Cs₂NaInI₄ (space group P2/m, #10) was studied in r2SCAN+rVV10, where its energy above hull equals 67 meV/atom, its cohesive energy equals 2.73 eV/atom, its density equals 4.11 g/cm³ and its formation energy with spin-orbit coupling equals -1.318 eV/atom.

MnZrS₃ (space group P2₁/m, #11) was studied in DFT (r2SCAN), where its energy above hull equals 63 meV/atom, its cohesive energy equals 5.02 eV/atom and its density equals 4.28 g/cm³.

Within r2SCAN+rVV10, Rb₂U₂SnTe₆ (space group C2/m, #12) is found to have an energy above hull of 25 meV/atom, a cohesive energy of 3.91 eV/atom, a density of 5.69 g/cm³ and a formation energy with spin-orbit coupling of -0.979 eV/atom.

Within r2SCAN+rVV10, (NH4)2Zn2P6O18·8H2O (space group P-1) is found to have an energy above hull of 23 meV/atom, a cohesive energy of 4.25 eV/atom and a density of 2.34 g/cm³.

Ca₅Sb₃F (space group I4/mcm, #140) was studied in r2SCAN+rVV10, where its energy above hull equals 0.0 meV/atom, its cohesive energy equals 4.02 eV/atom, its density equals 3.94 g/cm³ and its formation energy with spin-orbit coupling equals -1.755 eV/atom.

Within r2SCAN+rVV10, K₃PbIn₃I₈ (space group R-3m, #166) is found to have an energy above hull of 45 meV/atom, a cohesive energy of 2.69 eV/atom, a density of 4.19 g/cm³ and a formation energy with spin-orbit coupling of -0.959 eV/atom.

Within r2SCAN+U+rVV10, Rb2WBr2F4 (space group I4/mmm) is found to have an energy above hull of 14 meV/atom and a density of 4.78 g/cm³.

K3Sn2Br7 (space group I4/mmm) was studied in r2SCAN+rVV10, where its energy above hull equals 92 meV/atom, its cohesive energy equals 3.00 eV/atom, its density equals 3.31 g/cm³ and its formation energy with spin-orbit coupling equals -1.324 eV/atom.

Within r2SCAN+rVV10, Ta₃TeIBr₆ (space group P3m1, #156) is found to have an energy above hull of 0.0 meV/atom, a cohesive energy of 4.36 eV/atom, a density of 6.90 g/cm³ and a formation energy with spin-orbit coupling of -0.906 eV/atom.

Within r2SCAN+U, LiCr₂F₆ (space group Pc, #7) is found to have an energy above hull of 6 meV/atom and a density of 3.67 g/cm³.

Within r2SCAN+U+rVV10, Cs₂MnGeBr₆ (space group Fm-3m, #225) is found to have an energy above hull of 26 meV/atom and a density of 4.50 g/cm³.

Within DFT (r2SCAN), CeAgNSe (space group P4/nmm) is found to have an energy above hull of 36 meV/atom, a cohesive energy of 4.79 eV/atom and a density of 7.47 g/cm³.

Within r2SCAN+U, Mg2CrWO6 (space group P21/c) is found to have an energy above hull of 104 meV/atom and a density of 6.26 g/cm³.

K3ScU2O9 (space group P-3m1) was studied in DFT (r2SCAN), where its energy above hull equals 6 meV/atom, its cohesive energy equals 5.97 eV/atom, its density equals 5.85 g/cm³ and its formation energy with spin-orbit coupling equals -3.130 eV/atom.

NaLi₂Nb₃N₆ (space group C2/m, #12) was studied in DFT (r2SCAN), where its energy above hull equals 50 meV/atom, its cohesive energy equals 5.40 eV/atom and its density equals 5.02 g/cm³.

Fr2BaP2O6 (space group R-3m) was studied in DFT (r2SCAN), where its energy above hull equals 9 meV/atom, its density equals 5.72 g/cm³ and its formation energy with spin-orbit coupling equals -2.575 eV/atom.

Within r2SCAN+rVV10, Mg(HSO₄)₂·H₂O (space group P2₁/c, #14) is found to have an energy above hull of 0.0 meV/atom, a cohesive energy of 4.27 eV/atom and a density of 2.52 g/cm³.

Within r2SCAN+rVV10, aluminium monotelluride (AlTe) (space group P-6m2, #187) is found to have an energy above hull of 2 meV/atom, a cohesive energy of 3.56 eV/atom, a density of 4.10 g/cm³ and a formation energy with spin-orbit coupling of -0.431 eV/atom.

Within r2SCAN+U, BaHoFe₄O₇ (space group P1, #1) (remark: 4f levels left out) is found to have an energy above hull of 47 meV/atom, a density of 5.90 g/cm³ and a net moment without 4f moments of 1 μB per formula unit.

GeV₂I₆ (space group C2/m, #12) was studied in r2SCAN+U+rVV10, where its energy above hull equals 5 meV/atom, its density equals 5.13 g/cm³ and its formation energy with spin-orbit coupling equals -0.596 eV/atom.

Ba₂NpTiS₆ (space group Fm-3m, #225) was studied in r2SCAN+rVV10, where its energy above hull equals 68 meV/atom, its cohesive energy equals 5.27 eV/atom, its density equals 4.98 g/cm³ and its formation energy with spin-orbit coupling equals -2.002 eV/atom.

C12H26N2O10 (space group P-1) was studied in r2SCAN+rVV10, where its energy above hull equals 107 meV/atom, its cohesive energy equals 4.42 eV/atom and its density equals 1.52 g/cm³.

Within r2SCAN+U, FeAs2O4 (space group P42/mbc) is found to have an energy above hull of 0.0 meV/atom and a density of 4.38 g/cm³.

Within r2SCAN+rVV10, C₈H₂₂CeCl₃O₃ (space group P-1, #2) is found to have an energy above hull of 51 meV/atom, a cohesive energy of 4.16 eV/atom and a density of 1.83 g/cm³.

Within DFT (r2SCAN), YAuOS (space group P222₁, #17) is found to have an energy above hull of 84 meV/atom, a cohesive energy of 5.49 eV/atom, a density of 6.54 g/cm³ and a formation energy with spin-orbit coupling of -2.148 eV/atom.

Within r2SCAN+rVV10, SrPb3I2Br6 (space group C2/m) is found to have an energy above hull of 57 meV/atom, a cohesive energy of 3.18 eV/atom, a density of 5.18 g/cm³ and a formation energy with spin-orbit coupling of -1.191 eV/atom.

Mn₂Ga₄O₉ (space group C2/c, #15) was studied in r2SCAN+U, where its energy above hull equals 52 meV/atom and its density equals 5.98 g/cm³.

Pr₂SbO₅F (space group P2₁/c, #14) was studied in DFT (r2SCAN) (remark: 4f levels left out), where its energy above hull equals 0.0 meV/atom, its density equals 7.04 g/cm³ and its formation energy with spin-orbit coupling equals -3.052 eV/atom.

Within r2SCAN+rVV10, Cs₅At₂Cl₃ (space group C2/m, #12) is found to have an energy above hull of 61 meV/atom, a density of 4.01 g/cm³ and a formation energy with spin-orbit coupling of -1.945 eV/atom.

Within r2SCAN+rVV10, TlBiI₄ (space group C2/c, #15) is found to have an energy above hull of 38 meV/atom, a cohesive energy of 2.34 eV/atom, a density of 5.77 g/cm³ and a formation energy with spin-orbit coupling of -0.472 eV/atom.

LiBa₂GaO₄ (space group P2₁/m, #11) was studied in DFT (r2SCAN), where its energy above hull equals 0.0 meV/atom, its cohesive energy equals 5.04 eV/atom and its density equals 5.55 g/cm³.

Within r2SCAN+rVV10, Nb₃Se₅Cl₇ (space group P2₁/m, #11) is found to have an energy above hull of 5 meV/atom, a cohesive energy of 4.11 eV/atom and a density of 4.10 g/cm³.